Simulation summary

We ran r²SCAN on the strontium aluminum iridium sulfide Sr2AlIrS5 (#156) and found that its theoretical smallest valence-to-conduction band separation at the same k-point is 1.47 eV.
When Sr2AgWO6 (C2/m) is calculated with HSE, the theoretical smallest valence-to-conduction band separation at the same k-point is 2.01 eV and the theoretical electronic band gap Eg with SOC included is 1.88 eV.
We ran r²SCAN on the lead fluoride PbF2 (#189) and found that its theoretical smallest valence-to-conduction band separation at the same k-point is 3.64 eV. Experiment gives PbF2 (cubic, Fm-3m) a band gap of 5.0 eV.
When C16H12CuN4O4 (#15) is calculated with HSE, the theoretical smallest valence-to-conduction band separation at the same k-point is 3.54 eV.
When MnSn2O2Br2 (C2/m) is calculated with HSE, the theoretical smallest valence-to-conduction band separation at the same k-point is 2.93 eV and the theoretical electronic band gap Eg with SOC included is 2.74 eV.
We ran r²SCAN on O5 Pm1 Sc1 Si1 (#15) (remark: 4f levels left out) and found that its theoretical smallest valence-to-conduction band separation at the same k-point is 5.04 eV.
We ran HSE on Pb2In3PaTe6 (C2/m) and found that its theoretical smallest valence-to-conduction band separation at the same k-point is 1.08 eV, its theoretical electronic band gap Eg with SOC included is 0.80 eV and its theoretical spin-orbit-corrected direct band-gap energy is 0.99 eV.
When Ac2 O7 Si2 (#14) is calculated with HSE, the theoretical smallest valence-to-conduction band separation at the same k-point is 6.53 eV and the theoretical electronic band gap Eg with SOC included is 6.36 eV.
When As1 Ba2 Br1 Se3 (#62) is calculated with r2SCAN+rVV10, the theoretical smallest valence-to-conduction band separation at the same k-point is 2.20 eV.
When B2 Mn1 O6 Sn2 (#12) is calculated with HSE, the theoretical smallest valence-to-conduction band separation at the same k-point is 2.67 eV and the theoretical electronic band gap Eg with SOC included is 2.66 eV.
We ran HSE on Cs3 Se3 Si1 (#12) and found that its theoretical smallest valence-to-conduction band separation at the same k-point is 3.32 eV.
When KRa2IO6 (Fm-3m) is calculated with HSE, the theoretical smallest valence-to-conduction band separation at the same k-point is 4.69 eV, the theoretical electronic band gap Eg with SOC included is 4.69 eV and the theoretical spin-orbit-corrected direct band-gap energy is 4.69 eV.
When HgCN2 (P21/c) is calculated with HSE, the theoretical smallest valence-to-conduction band separation at the same k-point is 3.42 eV, the theoretical electronic band gap Eg with SOC included is 3.21 eV and the theoretical spin-orbit-corrected direct band-gap energy is 3.42 eV.
We ran HSE on Br1 Cl1 Sr1 (#11) and found that its theoretical smallest valence-to-conduction band separation at the same k-point is 6.27 eV, its theoretical electronic band gap Eg with SOC included is 6.12 eV and its theoretical spin-orbit-corrected direct band-gap energy is 6.12 eV.
We ran HSE on RbB2AsO6 (R-3) and found that its theoretical smallest valence-to-conduction band separation at the same k-point is 5.90 eV and its theoretical electronic band gap Eg with SOC included is 5.54 eV.
When the cesium titanium oxide Cs2TiO3 (#63) is calculated with HSE, the theoretical smallest valence-to-conduction band separation at the same k-point is 5.14 eV and the theoretical electronic band gap Eg with SOC included is 5.10 eV.